r²SCAN+rVV10 run on CsGeSb [P3m1, trigonal] finished: in-plane electron effective mass m*_ab = 0.31 m_e, electron effective mass m_e* along the c direction = 0.44 m_e
r²SCAN run on Sc2Zr2Co2In5 [P2/m, monoclinic] finished: maximum ρλ over the transport axes = 32.8 ×10⁻¹⁶ Ω m²
r²SCAN+rVV10 run on amorphous Si61Ba39 oxide (remark: a learned potential made the glass; this method failed its lab check; its conductivities tend to be low) finished: diffuson thermal conductivity (Allen-Feldman) at room temperature = 0.490 W m-1 K-1, thermal diffusivity D at room temperature = 0.279 mm²/s
r²SCAN run on CaPrMgFeO6 [P21] finished: density = 5.34 g/cm^3, ΔE vs. competing phases = -47 meV atom⁻¹
r²SCAN run on Sc2HfZn3 [P-3m1, trigonal] finished: DOS at the Fermi level = 0.69 per eV per atom
r²SCAN run on orthorhombic Ag8SiS6 finished: average electron effective mass = 0.25 m_e
GW (G₀W₀@HSE06) run on In5P3AsSb [Cm, monoclinic] finished: calculated smallest valence-to-conduction band gap at the same k-point = 0.782 eV
r²SCAN run on Y3Al4Sn2 [C2/m], 119Sn Mössbauer spectrum finished: Sn IS vs. CaSnO3 or SnO2 = 1.63 mm/s, Mössbauer quadrupole splitting of tin = 0.41 mm/s, V_zz at the Sn nucleus = -4.90 ×10²¹ V/m², electric field gradient asymmetry η at the tin nucleus = 0.18
r²SCAN run on Zn2(AsO4)(OH) [Pnnm, orthorhombic] finished: rms vibrational amplitude of Zn in the a direction at 298 K = 0.113 Å, rms displacement of Zn along the b axis at 298 K = 0.095 Å, root-mean-square displacement of zinc along the c axis at 298 K = 0.084 Å, rms vibrational amplitude of H in the a direction at 298 K = 0.129 Å, rms displacement of H along the b axis at 298 K = 0.162 Å, root-mean-square displacement of hydrogen along the c axis at 298 K = 0.210 Å
r²SCAN run on Mg3Pd4Ga2 [P-3m1, trigonal] finished: λ at the reflectance dip = 460 nm, reflectivity at the bottom of the spectral dip = 31 %
r²SCAN+rVV10 run on C14H11N5 [P-1, triclinic] finished: nearest-neighbour bond length d(C–H) = 1.08 Å, nearest-neighbour bond length d(C–N) = 1.16 Å, d_NN(C–C) = 1.39 Å
r²SCAN run on Y2RuSnSi [C2/m, monoclinic] finished: calculated electronic band gap = 0.00 eV
r²SCAN run on TbFe2Al10 [Cmcm, orthorhombic] finished: elastic constant C44 = 79.7 GPa, elastic constant C55 = 77.7 GPa, elastic constant C66 = 59.8 GPa
r²SCAN run on Ni2In3 [P-3m1, trigonal] finished: energy of the highest-frequency phonon mode = 28 meV
r²SCAN+rVV10 shifted to the HSE06 gap run on Ag6TaVS8 [P-4m2, tetragonal] finished: calculated absorption onset relative to the band gap = 0.25 eV, optical absorption edge at 10 μm⁻¹ (direct transitions only) = 2.64 eV, 589 nm absorption coefficient due to k-conserving transitions = 0.68 per μm, photovoltaic efficiency limit of a 0.5 μm film from direct optical transitions = 17.3 %
r²SCAN run on TlPm(SeO4)2 [C2/m] (remark: 4f levels left out) finished: distance to the convex hull = 0.0 meV atom⁻¹, density = 4.67 g/cm^3, spin-orbit-corrected formation energy per atom = -1.445 eV/atom
r²SCAN run on Ca3MgAu6Ge4 [Imm2, orthorhombic] finished: formation energy per atom = -0.60 eV/atom
r²SCAN run on Hf2ZrCo3 [P4/mmm, tetragonal] finished: Fermi-level DOS including spin-orbit effects = 0.44 per eV per atom, atomization energy per atom with SOC = 5.64 eV/atom
rev-vdW-DF2 run on Hf2Mo3Pt [R-3m, rhombohedral] (remark: without LO-TO splitting) finished: maximum zone-center phonon frequency (no LO-TO splitting) = 305 cm-1
r²SCAN+rVV10 run on Zn2GaF8 [P-1, triclinic] finished: local magnetic moment on Zn = 0.17 μB
r²SCAN run on Rb3AgSi4 [Pmmn, orthorhombic] finished: formation energy per atom = -0.11 eV/atom
r²SCAN run on KVTeO5 [P21/c, monoclinic] finished: distance to the convex hull = 0.0 meV atom⁻¹, cohesive energy of the solid = 4.75 eV/atom, density = 4.01 g/cm^3, spin-orbit-corrected formation energy per atom = -1.997 eV/atom
r²SCAN run on Cu2AgSn [Pmmn] finished: magnetization M = 0.00 μ_B/atom
r²SCAN run on LiSCN [Pnma, orthorhombic] finished: distance to the convex hull = 122 meV atom⁻¹, cohesive energy of the solid = 4.68 eV/atom, density = 1.79 g/cm^3